Ni2CoB3 (Cmcm, orthorhombic)
functional: r²SCAN
cell volume V: 187.2 Å³
number of atoms in the cell: 24

TiCuAgTe3 (C2/m, monoclinic)
functional: r²SCAN+rVV10
unit-cell volume (24 atoms): 589.2 Å³